First-principles data

Li4Mn3O6F (No. 12) was studied in PBE+U, where its cell volume (Z = 2) equals 261.0 Å³ and its volume per atom equals 9.320 Å³.